Computed values

| formula | symmetry | functional | result |
|---|---|---|---|
| LiAlO2 (lithium metaaluminate) | R-3m | r2SCAN | cell volume (hexagonal axes, 12 atoms) 116.4 Å³ |
| cubic sodium tantalum oxide | - | PBE | cell volume (5 atoms) 63.16 Å³ |
| VTe2 | P63mc | rVV10 | cell volume (Z = 2) 161.2 Å³; volume per atom 26.86 Å³ |
| In4P3Sb | P3m1 | PBE0-1/3 | cell volume 219.6 Å³; number of formula units Z 1 |
| Cs2MoS4 (caesium tetrathiomolybdate) | Pnma | r2SCAN+rVV10 | cell volume (Z = 4) 915.9 Å³ |
| GeSb (germanium antimonide) | Pmna | HSE06 | cell volume (Z = 8) 382.3 Å³ |
| Zr2Ru3NiSiGe2 | Pm | PET-OMat-S (machine-learned potential) | cell volume (Z = 1) 140.3 Å³ |
| Be3Te2I2 | P-4m2 | r2SCAN+rVV10 | cell volume 723.8 Å³; number of atoms in the cell 28 |
| Lu5ScWO12 (lutetium scandium tungsten oxide) | P1 | PBEsol | cell volume (19 atoms) 235.6 Å³; volume per atom 12.40 Å³ |
| Zr3Si2 (zirconium silicide) | P4/mbm | PBEsol | cell volume (Z = 2) 182.0 Å³ |
| Sn3PbTe4 | Pm-3m | PBEsol | cell volume (Z = 1) 252.8 Å³ |
| LiIBr2 | R-3m | HSE06 | cell volume (hexagonal axes) 383.1 Å³; number of formula units Z 3 |
| Na2HOBr | P21/m | PBEsol+D3 | cell volume (Z = 2) 159.9 Å³ |
| CsZn4P2As | P4/mmm | PBEsol | cell volume 170.6 Å³; number of formula units Z 1 |
| PbSiPAs | R3m | rev-vdW-DF2 | cell volume (hexagonal axes, 12 atoms) 281.7 Å³ |
| CdHg3Zn2Te6 (cadmium mercury zinc telluride) | P3m1 | PET-MAD-S 1.6 (machine-learned potential) | cell volume 396.8 Å³; number of formula units Z 1; volume per atom 33.07 Å³ |